Computed values

r2SCAN+D3(BJ) predicts that ScBi3S3Te3 in Pm has a volume of the conventional unit cell (Z = 1) of 293.4 Å³.

PET-MAD-S 1.6+D3(BJ) (machine-learned potential) predicts that Zn2CuGaS4 in I-42m has a unit cell volume of 300.7 Å³ and a number of atoms in the cell of 16.

PBE gives Al8Cu3Pt in C222 a volume of the unit cell (Z = 2) of 369.7 Å³ and a volume per atom of 15.41 Å³.

r2SCAN gives Pb2Cu5Ni10V3 in Amm2 a volume of the conventional unit cell of 1044 Å³, a number of formula units Z of 4 and a volume per atom of 13.05 Å³.

r2SCAN+rVV10 predicts that PtBiSbO6 in P-31c has a cell volume of 237.8 Å³ and a number of atoms in the cell of 18.

revTPSS predicts that spinel Cr2ZnO4 has a unit cell volume of 579.6 Å³, a number of atoms in the cell of 56 and a volume per atom of 10.35 Å³.

r2SCAN gives Rh9H in I4/mmm a unit cell volume (Z = 2) of 252.0 Å³.

GFN1-xTB (tight binding) predicts that CSi5 in P-3m1 has a unit cell volume (Z = 2) of 218.8 Å³.